crystal  space group  case  method  μn from full matrix elements, maximum over axes [cm²/(V s)]  electron weighted mobility μw (mobility × DOS mass^(3/2)) [cm²/(V s)]  electron transport lifetime τtr [fs]  absolute value of the Seebeck coefficient S at n = 10¹⁸ cm⁻³ (n-type, same model) [uV/K]  share of electron resistivity from LA and TA phonon scattering (nearest 5%) [%]  DOS effective mass m*d of electrons with HSE06 band energies [m_0]
Zn₂AsN₃  Cmc2₁  carriers: electrons  PBEsol, with HSE06's band energies  860  86  100  260  5  0.23